r2SCAN run on Ag6MgS4 (P42/nmc) finished: convex hull distance ΔE_hull = 49 meV atom⁻¹, cohesive energy = 3.15 eV/atom, ρ = 5.60 g/cm3
r²SCAN+U run on Cs3Mo4O4(PO4)3 (P1), absolute temperature 600 K finished: ρc_v = 1.88 MJ/(m³ K)